Task: estimate the RPA@r2SCAN result for selenium (Se) (space group C2/m) (P = 8 GPa) (remark: doubtful: it includes the strain energy of another functional's geometry).
Answer: ΔH relative to R-3m 56.43 meV per atom